Simulation summary

According to r²SCAN+rVV10, Rb2K2I (P-3m1) has a volume of the unit cell of 691.2 Å³ and a number of formula units Z of 2.
According to PET-MAD-S 1.6 (machine-learned potential), orthorhombic LaYO3 (Pnma) has a unit-cell volume of 305.5 Å³ and a number of formula units Z of 4.
At the r²SCAN+rVV10 level, Ge3I4Br2 (C2/m) shows a cell volume V of 607.9 Å³ and a number of atoms in the cell of 18.
At the PET-OMat-S (machine-learned potential) level, NiCoSi2 (P4/mmm) shows a cell volume V of 43.78 Å³ and a number of atoms in the cell of 4.
According to r2SCAN, HfRhAl (Pnma) has a volume of the unit cell of 202.1 Å³ and a number of formula units Z of 4.
According to PBEsol, Cr2VAs2I2 (C2/m) has a conventional cell volume of 313.4 Å³, a number of formula units Z of 2 and a volume per atom of 22.39 Å³.
According to MACE-MPA-0 (machine-learned potential), Nd2CuO4-type La2PdO4 has a cell volume V (Z = 2) of 214.0 Å³.
According to HSE06, TlAg15Ga16Se24S8 (P1) has a conventional cell volume of 1568 Å³, a number of atoms in the cell of 64 and a volume per atom of 24.50 Å³.
At the PBEsol level, GeBi2Se2Te2 (Imm2) shows a unit cell volume (Z = 2) of 420.9 Å³.
At the r²SCAN+rVV10 level, Sc12Ni6Te (Im-3) shows a cell volume V of 730.0 Å³ and a number of atoms in the cell of 38.
According to r²SCAN+rVV10, Ca3CuSi2 (Pnma) has a conventional cell volume (24 atoms) of 576.0 Å³ and a volume per atom of 24.00 Å³.
At the SevenNet-0 (machine-learned potential) level, aluminum tantalate (P-421m) shows a unit cell volume (Z = 2) of 131.9 Å³.
At the r²SCAN+rVV10 level, Ba3Sn2O6(OH)2 (P1) shows a unit cell volume of 205.3 Å³ and a number of formula units Z of 1.
According to PBEsol, GeO2 (C2/c) has a cell volume of 640.1 Å³, a number of atoms in the cell of 48 and a volume per atom of 13.34 Å³.
At the r2SCAN level, GaAl3As4 (Amm2) shows a cell volume of 365.7 Å³ and a number of formula units Z of 2.
According to PBEsol, Ca2Cu3O5 (Immm) has a unit cell volume (Z = 2) of 222.1 Å³.